1. V₃BiSr₂O₁₁ (P1̄, No. 2), Hᵢ: r2SCAN with HSE06 band edges emission linewidth at 300 K for hole capture by the 0 charge state 0.74 eV
2. In6TeO12 (R-3), Sb on Te's site: r2SCAN with HSE06 band edges emission linewidth at 300 K for electron capture by the 0 charge state 0.61 eV
3. InAl3N4 (Cm), In vacancy: r2SCAN with HSE06 band edges emission linewidth at 300 K for electron capture by the 0 charge state 0.45 eV
4. Ga₇BN₈ (Cm, No. 8), Nᵢ: r2SCAN with HSE06 band edges (remark: further charges may be stable) emission linewidth at 300 K for electron capture by the +1 charge state 0.64 eV
5. LaPS₄ (I4₁/acd, No. 142), Eu_La, crystallographic site 8b, atomic coordinates (0, 0.25, 0.12): r2SCAN+rVV10 with HSE06 band edges emission linewidth at 300 K for hole capture by the -1 charge state 0.29 eV
6. wurtzite ZnSe, Co_Zn: r2SCAN with HSE06 band edges emission linewidth at 300 K for hole capture by the -1 charge state 0.24 eV
7. UO2Cl2 (Pnma), S on Cl's site: r2SCAN with HSE06 band edges emission linewidth at 300 K for hole capture by the -1 charge state 0.48 eV
8. ordered Sn₀.₇₅Ge₀.₂₅O₂ (Immm, No. 71), Al_Ge: r2SCAN with HSE06 band edges (remark: further charges may be stable) emission linewidth at 300 K for electron capture by the 0 charge state 0.64 eV